First-principles data

Within r2SCAN+SOC, valence-band holes in Sn2OF5 (C2/m) is found to have a Seebeck coefficient at 300 K (doping 1e+18 per cm³) of 714 μV/K, a Seebeck coefficient at 300 K (doping 1e+19 per cm³) of 516 μV/K, a Seebeck coefficient at 300 K (doping 1e+20 per cm³) of 319 μV/K and a Seebeck coefficient at 300 K (doping 1e+21 per cm³) of 129 μV/K.
Sb on the Te site (Sb(Te)) in Te2SO7 (Pmn21) was studied in r2SCAN+rVV10 with HSE06 band edges (remark: further charges may be stable; The perfect crystal gains by a distortion that a defect or a carrier set off in another calculation, so it is probably unstable at 0 K, and these numbers are for the undistorted form), where its transition level above valence band (+1/-1) equals 1.56 eV and its transition level below conduction band (+1/-1) equals 2.89 eV.
Within r2SCAN+rVV10, cubic Au(111)/orthorhombic Ca2Ge(011), coincidence cell 2 (remark: this method failed a lab check: work of separation) is found to have a work of separation of 1.96 J/m².
Cu4Si2SeS5 (Cm) was studied in PET-OMAD-S (machine-learned potential), where its bulk modulus equals 87 GPa.
An atomically thin sheet of HfVS2Se2 (C2/m) (1 ML) was studied in PBEsol (remark: doubtful: it includes the strain energy of another functional's geometry), where its formation energy equals -1.09 eV/atom.
Within r²SCAN, GaTaO4 (gallium tantalate) (C2/m) is found to have a mean Bader charge (Ga) of 2.05 e, a mean Bader charge (Ta) of 3.01 e and a mean Bader charge (O) of -1.27 e.
Within r2SCAN+SOC, conduction electrons in Hg2CdTe2Se (Cmc21) (remark: The undoped crystal's own electrons and holes change the coefficient by 10 μV/K or more up to 10¹⁸ per cm³ at 300 K, up to 10¹⁸ at 600 K and up to 10¹⁹ at 900 K, and the second set's often at heavier doping and lower temperature too. Those values hang on the gap, and on giving electrons and holes the same relaxation time. r2SCAN can close a real gap. HSE06 gives these bands a gap of 0.25 eV) is found to have a Seebeck coefficient at 900 K (doping 1e+18 per cm³) of -82 μV/K and a Seebeck coefficient at 900 K (doping 1e+19 per cm³) of -94 μV/K.
Zr2Ta3W (R-3m) was studied in r²SCAN, where its states at the Fermi level per eV per atom of its element (Zr 4d) equals 1.46, its states at the Fermi level per eV per atom of its element (Ta 5d) equals 1.31 and its states at the Fermi level per eV per atom of its element (W 5d) equals 0.52.
Within r²SCAN, K2NHS2O6 (dipotassium imidodisulfate) (C2/c) (remark: has imaginary modes) is found to have an electronic permittivity of 2.32, a refractive index of 1.52, a birefringence of 0.037, a reflectance below the gap of 0.043, an electronic polarisability of 12.1 Å³ per formula unit and a highest polar longitudinal frequency of 3555 cm-1.
Within r²SCAN, Ba2MgReN4 (P21/m) (600 K) is found to have a frequency below which heat is carried (50%) of 44 cm-1 and a frequency below which heat is carried (90%) of 122 cm-1.
Within r²SCAN, GdPt2Si2 (P4/nmm) is found to have a unscreened plasma energy of free electrons of 4.27 eV, a least unscreened plasma energy over polarisations of 3.32 eV, a lowest plasmon of 18.72 eV, a plasmonic quality −ε1/ε2 at 633 nm of 0.14, a sunlight absorbed by an opaque piece of 44 % and a daylight through a 10 nm film of 38 %.
Within PBEsol, KPH (P1) (-3% uniaxial strain along [100]) is found to have a longest distance from K to its first shell of neighbours of 2.690 Å and a mean transverse strain of 0.004 %.
Within HSE06, InAl4PSb4 (I-4) (under 1 GPa pressure) is found to have a lattice constant a of 9.566 Å, a lattice constant c of 6.056 Å, a density of 4.439 g/cm³ and a mean distance to the nearest neighbour of 2.536 Å.
Within r2SCAN+U, ZnNiF5 (P21/c) is found to have a shear modulus of 38.9 GPa, a Young's modulus of 98.5 GPa, a Poisson ratio of 0.27, a density of 4.58 g/cm³, a hydrostatic bulk modulus of 65.6 GPa and a universal anisotropy index of 1.3.
Ca7Si16O39 (R3) was studied in PBEsol, where its electronic permittivity equals 2.39, its lowest optical vibration at Γ equals 46 cm⁻¹ and its highest vibration at Γ, with the longitudinal shift equals 1237 cm⁻¹.
Ca2ZnGa (P4/mmm) was studied in r²SCAN, where its wavelength (dip in reflectance) equals 540 nm and its reflectance (dip in reflectance) equals 50 %.
Hf2FeRu (P4/mmm) was studied in r²SCAN, where its unscreened plasma energy of free electrons equals 3.61 eV, its least unscreened plasma energy over polarisations equals 3.34 eV, its lowest plasmon equals 13.46 eV, its sunlight absorbed by an opaque piece equals 47 %, its daylight through a 10 nm film equals 22 % and its width of hyperbolic range equals 0.00 eV.
Ba2NbVO6 (I4/mmm) was studied in r2SCAN+U, where its formation energy equals -3.16 eV/atom.
Within r²SCAN, hexagonal RbMgF3 (P63/mmc) is found to have an electron density of states mass of 0.49 m_e, an effective density of conduction states at 300 K of 8.5e+18 per cm³, a distance to the next conduction band of 0.69 eV, a hole mass of 11 m_e, a hole density of states mass of 10 m_e and an effective density of valence states at 300 K of 8.5e+20 per cm³.
Within r²SCAN, La4Sc (R-3m) is found to have a plasma frequency of 2.41 eV, a rms Fermi velocity of 2.72 ×10⁵ m/s, a resistivity times mean free path of 25.2 ×10⁻¹⁶ Ω m², a lowest plasma frequency of 2.01 eV, a highest plasma frequency of 2.59 eV and a resistivity times mean free path along best axis of 22.3 ×10⁻¹⁶ Ω m².
Electrons in BaSi2B2O8 (Pnma) was studied in r2SCAN+SOC, where its Seebeck coefficient at 600 K (doping 1e+18 per cm³) equals -501 μV/K, its Seebeck coefficient at 600 K (doping 1e+19 per cm³) equals -306 μV/K and its Seebeck coefficient at 600 K (doping 1e+20 per cm³) equals -130 μV/K.
Within r²SCAN, ZnPdScO4 (C2/c) is found to have an isochoric specific heat at 298 K of 0.487 J/(g K).
Within r2SCAN+U, RbCrUO6 (P21/c) is found to have an electron mass (along b) of 18 m_e.
Within GW (G₀W₀@r2SCAN), GaV3O9 (C2/c) is found to have a calculated least direct gap of 4.59 eV, a quasiparticle weight at valence top of 0.72, a quasiparticle weight at conduction bottom of 0.73, a calculated band gap with spin-orbit coupling of 4.55 eV and a calculated least direct gap with spin-orbit coupling of 4.58 eV.